Compound	Symmetry	Theory	Result
Ag3NbS4	P-43m	PBEsol	unit cell volume (8 atoms) 208.9 Å³; volume per atom 26.11 Å³
MoRh2Zn	P4/mmm	PET-MAD-S 1.6 (machine-learned potential)	unit cell volume (4 atoms) 55.85 Å³
RbGaGeBr2Cl4	C2	LDA	unit cell volume (18 atoms) 518.7 Å³; volume per atom 28.82 Å³
2H-SnS2	-	MACE-MPA-0+D3(BJ) (machine-learned potential)	unit cell volume 66.60 Å³; number of formula units Z 1
Ba4Cd	P-1	HISS	unit cell volume 277.7 Å³; number of formula units Z 1
ZrAu4	I4/m	r2SCAN	unit cell volume (Z = 2) 180.4 Å³
CuTiO3	P4/nmm	r2SCAN+rVV10	unit cell volume (Z = 2) 120.0 Å³
RuCoSi2	P4/mmm	PBE	unit cell volume 46.96 Å³; number of formula units Z 1; volume per atom 11.74 Å³
NiScAlS4	P2/c	HSE06+D3	unit cell volume (Z = 2) 240.0 Å³
Ti2AlN3	P-3m1	PBE	unit cell volume (Z = 1) 55.56 Å³
UPtGa	P-62m	PBEsol	unit cell volume (Z = 3) 168.5 Å³
3R-CuAlO2	-	HSE06	unit cell volume (hexagonal axes, Z = 3) 119.5 Å³; volume per atom 9.960 Å³
IrAuIn2	Fm-3m	PET-MAD-S 1.6 (machine-learned potential)	unit cell volume 285.5 Å³; number of atoms in the cell 16
Ba3Ti2SnO9	Cmmm	PBE+U	unit cell volume (Z = 2) 414.6 Å³
Ca2HfTiO6	I4/m	r2SCAN	unit cell volume 240.7 Å³; number of formula units Z 2; volume per atom 12.03 Å³
ZrAgSb	Pnma	r2SCAN	unit cell volume (Z = 4) 255.9 Å³